[r2SCAN+D3(BJ)-ATM] lanthana (La2O3) (Pnma): cell volume = 314.1 Å³, number of atoms in the cell = 20, volume per atom = 15.70 Å³
[rVV10] C7H7NO2S4 (P21/c): unit-cell volume = 1006 Å³, number of formula units Z = 4
[WC] HfZnIn2 (P4/mmm): conventional cell volume (4 atoms) = 77.71 Å³
[r2SCAN+rVV10] potassium germanium iodide (KGeI3) (Pna21): conventional cell volume = 774.4 Å³, number of formula units Z = 4
[r2SCAN+U] Co8O9 (P3m1): unit cell volume = 193.3 Å³, number of formula units Z = 1
[r2SCAN+rVV10] HgAl2Si3As4 (C2): cell volume V (20 atoms) = 452.0 Å³
[Tersoff (force field)] CSi3 (R3m): cell volume (hexagonal axes) = 173.5 Å³, number of formula units Z = 3
[r2SCAN] boron disulfide (BS2) (P21/c): unit-cell volume = 529.9 Å³, number of formula units Z = 8, volume per atom = 22.08 Å³
[r2SCAN] Y2C3N6 (C2/m): volume of the unit cell = 280.5 Å³, number of atoms in the cell = 22
[r2SCAN] niobium monoxide (NbO) (Pm-3m): volume of the unit cell (6 atoms) = 74.97 Å³
[rVV10] W2SeTe3 (Cm): conventional cell volume = 608.9 Å³, number of formula units Z = 4
[PBEsol] rock-salt TiN (Fm-3m): volume of the conventional unit cell (8 atoms) = 74.34 Å³, volume per atom = 9.293 Å³
[r2SCAN+U] KFePdF6 (Pmmm): unit-cell volume = 405.3 Å³, number of formula units Z = 3, volume per atom = 15.01 Å³
[HSE06+D3] C13H6F3I2N (P212121): cell volume V (100 atoms) = 1415 Å³
[PBE] wurtzite indium antimonide: volume of the unit cell (Z = 2) = 146.1 Å³, volume per atom = 36.52 Å³
[MACE-MPA-0+D3(BJ) (machine-learned potential)] Mg2NaAlSe4 (I-42m) (remark: doubtful: it relaxed to a cell whose proportions differ from the given one's by over 8%): volume of the conventional unit cell = 399.2 Å³, number of formula units Z = 2, volume per atom = 24.95 Å³